compound & space group & theory & result \\
\hline
anti-Th3P4-type Nd$_4$Bi$_3$ & - & r2SCAN+rVV10 & μ_Nd (excl. 4f moments) 0.28 μB; μ_Bi (excl. 4f moments) -0.03 μB \\
intermetallic ScMg$_2$Rh$_3$ & P-3m1 & DFT (r2SCAN) & intrinsic resistivity at 300 K 4 μΩ-cm \\